Computed values

compound, symmetry, theory, result
Pd-Mn-Ga compound Pd2MnGa, "I4/mmm, no. 139", r2SCAN, distance to the convex hull 11 meV per atom; cohesive energy (E_coh) 4.16 eV atom⁻¹; density of states at the Fermi energy 0.38 per eV per atom; Sommerfeld constant without mass enhancement 3.56 mJ/(mol K²); calculated density 9.58 g/cm^3
lithium lanthanum europium selenide LiLaEuSe3, "C2/m, no. 12", r2SCAN+rVV10, distance to the convex hull 57 meV per atom; cohesive energy (E_coh) 4.80 eV atom⁻¹; density of states at the Fermi energy 0.25 per eV per atom; Sommerfeld constant without mass enhancement 3.60 mJ/(mol K²); calculated density 5.59 g/cm^3
Y-Fe-Ir compound Y2FeIr3, "R-3m, no. 166", r2SCAN, distance to the convex hull 0.0 meV per atom; cohesive energy (E_coh) 6.49 eV atom⁻¹; density of states at the Fermi energy 0.49 per eV per atom; Sommerfeld constant without mass enhancement 6.96 mJ/(mol K²); calculated density 12.81 g/cm^3; formation enthalpy with spin-orbit coupling -0.773 eV atom⁻¹
Ni4CaGeP2, "P4/mmm, no. 123", r2SCAN, distance to the convex hull 57 meV per atom; cohesive energy (E_coh) 4.56 eV atom⁻¹; density of states at the Fermi energy 0.55 per eV per atom; Sommerfeld constant without mass enhancement 10.32 mJ/(mol K²); calculated density 6.18 g/cm^3
barium indium oxide BaInO3, "Pm-3m, no. 221", r2SCAN, distance to the convex hull 140 meV per atom; cohesive energy (E_coh) 4.60 eV atom⁻¹; density of states at the Fermi energy 0.61 per eV per atom; Sommerfeld constant without mass enhancement 7.15 mJ/(mol K²); calculated density 6.58 g/cm^3
Mg-Ga-Sn compound MgGa6Sn, "Amm2, no. 38", r2SCAN, distance to the convex hull 148 meV per atom; cohesive energy (E_coh) 2.66 eV atom⁻¹; density of states at the Fermi energy 0.36 per eV per atom; Sommerfeld constant without mass enhancement 6.88 mJ/(mol K²); calculated density 6.01 g/cm^3; formation enthalpy with spin-orbit coupling 0.089 eV atom⁻¹
V-Pt compound V2Pt, "Fmmm, no. 69", r2SCAN, distance to the convex hull 169 meV per atom; cohesive energy (E_coh) 5.39 eV atom⁻¹; density of states at the Fermi energy 1.03 per eV per atom; Sommerfeld constant without mass enhancement 7.29 mJ/(mol K²); calculated density 11.69 g/cm^3; formation enthalpy with spin-orbit coupling -0.382 eV atom⁻¹
RhCuZn2, I4/mmm, r2SCAN, distance to the convex hull 38 meV per atom; cohesive energy (E_coh) 3.39 eV atom⁻¹; density of states at the Fermi energy 0.25 per eV per atom; Sommerfeld constant without mass enhancement 2.40 mJ/(mol K²); calculated density 9.55 g/cm^3